Simulation summary

Compound, Space group, Method, Correction by diffusion Monte Carlo to the cohesive energy [eV per atom]
BaMgSe2, Pnma, "diffusion Monte Carlo on cohesion (with LDA's fixed nodes, against r2SCAN+rVV10)", -0.21